Within PBEsol, In3Ga in I4/mmm (remark: doubtful) is found to have an average Fermi velocity of 13.63 10⁵ m/s.

Within PBEsol, MoAu in #59 (on the lattice of TaAu) (remark: doubtful) is found to have an average Fermi velocity of 3.448 10⁵ m/s.

Sr<sub>2</sub>CoGe in #160 (+1% uniaxial strain along [0001]) was studied in r2SCAN (remark: doubtful), where its average Fermi velocity equals 2.992 10⁵ m/s.

CePtBi in F-43m was studied in PBEsol, where its average Fermi velocity equals 0.481 10⁵ m/s, its electron spin polarization in an energy window around E<sub>F</sub> equals 83.09 % and its maximum site-projected spin moment equals 0.798 Bohr magnetons.

Ni<sub>2</sub>AuSi in #123 (on the lattice of Ni2AuGa) was studied in OFR2, where its average Fermi velocity equals 3.089 10⁵ m/s.

Within AM05, RuPtRhAl in F-43m is found to have an average Fermi velocity of 2.077 10⁵ m/s.

Within r2SCAN, Nb<sub>2</sub>RhCo in #123 (remark: doubtful) is found to have an average Fermi velocity of 4.038 10⁵ m/s.

L1₂-ordered Pd<sub>3</sub>Ag was studied in PBEsol (remark: doubtful), where its average Fermi velocity equals 3.127 10⁵ m/s.

Within PBEsol, BaAlZn<sub>2</sub> in #225 is found to have an average Fermi velocity of 8.650 10⁵ m/s, an elastic stiffness c11 of 76.15 GPa, an elastic stiffness c12 of 28.42 GPa, an elastic stiffness c44 of -0.94 GPa, a Drude plasma energy ħω_p averaged over directions of 5.992 eV and a product of resistivity and electron mean free path, averaged over directions of 11.79 10⁻¹⁶ Ω m².

Within PBEsol, Zr<sub>3</sub>Cu in #123 (remark: doubtful) is found to have an average Fermi velocity of 2.640 10⁵ m/s.

AgZnIn<sub>2</sub> in #166 (+2.4% biaxial strain in the (0001) plane, other dimensions held) was studied in PBEsol (remark: doubtful), where its average Fermi velocity equals 9.437 10⁵ m/s.